Simulation summary

Y2MnGaC (P4/mmm)
functional: r2SCAN
Curie Weiss temperature: -817 K